Simulation summary

| formula | symmetry | theory | result |
|---|---|---|---|
| CrB-type NbB | Cmcm | r2SCAN meta-GGA | cell volume (Z = 4) 91.36 Å³ |
| monoclinic Ca3Ag4In7 | C2/m | r2SCAN meta-GGA | cell volume (28 atoms) 672.8 Å³; volume per atom 24.03 Å³ |
| 1T-platinum diselenide | - | r²SCAN+rVV10 | cell volume 63.76 Å³; number of formula units Z 1 |
| trigonal TiWSe2 | P-3m1 | PET-OMat-S (machine-learned potential) | cell volume (4 atoms) 67.57 Å³ |
| Pd12Sn3Te | P4/mmm | r2SCAN meta-GGA | cell volume 259.4 Å³; number of formula units Z 1 |
| Mg3Sb2 | C2/m | r2SCAN meta-GGA | cell volume (90 atoms) 2557 Å³ |
| monoclinic Yb2Zr3O8 | C2/m | r2SCAN meta-GGA | cell volume (26 atoms) 367.6 Å³ |
| double perovskite strontium aluminum niobate | - | BEEF-vdW | cell volume (40 atoms) 487.1 Å³ |
| tetragonal Tl2PuF6 | P42/mnm | r2SCAN meta-GGA | cell volume (18 atoms) 409.0 Å³; volume per atom 22.72 Å³ |
| rhombohedral antimony trisulfide | R-3m | r²SCAN+D3(BJ) | cell volume (hexagonal axes) 361.7 Å³; number of atoms in the cell 15; volume per atom 24.11 Å³ |
| rhombohedral KLi3TiSe4 | R3m | r²SCAN+rVV10 | cell volume (hexagonal axes, 27 atoms) 716.6 Å³ |
| rhombohedral RbInO2 | R-3m | r²SCAN+rVV10 | cell volume (hexagonal axes) 183.6 Å³; number of atoms in the cell 12 |
| tetragonal BeSiB2P4 | I-4 | r2SCAN meta-GGA | cell volume (Z = 2) 224.2 Å³; volume per atom 14.01 Å³ |
| monoclinic Ag2Tl2S3Se | C2 | DFT (PBEsol) | cell volume 411.4 Å³; number of formula units Z 2 |
| Ge3Si | Pmm2 | PET-MAD-S 1.6 (machine-learned potential) | cell volume 177.2 Å³; number of atoms in the cell 8; volume per atom 22.15 Å³ |
| brookite titanium dioxide | Pbca | GFN1-xTB (tight binding) | cell volume (Z = 8) 230.4 Å³; volume per atom 9.600 Å³ |